First-principles data

formula; symmetry; theory; remark; result; measured
CsCeS3; C2/m; HSE06; -; "computed direct band gap 1.36 eV; computed electronic band gap Eg with SOC included 1.20 eV"; -
TlAl3(BO3)4; R32; r2SCAN + SOC; -; "spin-orbit-induced spin splitting in the valence band 8 meV; conduction-electron spin splitting 0.00 meV"; -
Sc3Pd4Ga; P4/mmm; r²SCAN; -; K0 128 GPa; -
FeV5(PO4)6; P1; r2SCAN+U; -; "P–O nearest-neighbor distance 1.50 angstrom; Fe–O nearest-neighbor distance 1.90 angstrom; V–O nearest-neighbor distance 1.91 angstrom"; -
strontium iron arsenide; I4/mmm; r2SCAN+D4; -; site-resolved spin magnetic moment of Fe 2.84 Bohr magnetons; ordered moment = 0.94 μB (for Fe)
Sr6RhPt2; P-31m; r²SCAN; -; "absorption cross section per particle volume (C_abs/V) for a small sphere immersed in water, 400 to 700 nm 32 μm²/μm³; absorption cross section per particle volume (C_abs/V) for a small sphere immersed in water, 700 to 1350 nm 9.4 μm²/μm³"; -
FeIn2Se4; I-42m; r2SCAN+rVV10; -; splitting between the top valence band and the next same-spin band 0.65 eV; -
Cr5Rh6Sb; C2/m; r²SCAN; -; N(EF) 0.73 per eV per atom; -
NdMnO4; I4_1/amd; r2SCAN+U; 4f levels left out; "ΔE_hull 59 meV/atom; crystal density 5.10 g/cm³; net magnetic moment excluding 4f moments 0.00 μB per formula unit"; -
beta-NaFeO2-type lithium selenoindate; -; r2SCAN+rVV10 and r2SCAN; -; "strongest infrared line wavenumber 332 cm⁻¹; intensity of the strongest IR band 169 km/mol; ΣI_IR 911 km/mol; highest LO frequency of the IR-active modes 369 cm⁻¹"; -
Bi3MnO7; Pm; r2SCAN+U; -; "Vzz(Mn) -3.11 ×10²¹ V/m²; asymmetry parameter η of the Mn EFG tensor 0.39; size of the Mn NMR quadrupolar coupling CQ 24.8 MHz; highest nuclear quadrupole resonance frequency of manganese 7.23 MHz"; -
TlAgPbF6; P42nm; r²SCAN; -; "n(Pb 6s) per atom summed over filled states 1.9; mean energy of the filled lead 6s states measured from the valence band edge -5.41 eV; n(Pb 6p) per atom summed over filled states 0.6; mean energy of the filled lead 6p states measured from the valence band edge -4.36 eV; n(F 2p) per atom summed over filled states 5.6; mean energy of the filled fluorine 2p states measured from the valence band edge -3.80 eV"; -